First-principles data

LDA gives tetragonal AuMg2Ni in P4/mmm, tetragonal (remark: without LO-TO splitting) an ω_max(Γ) of 345 1/cm.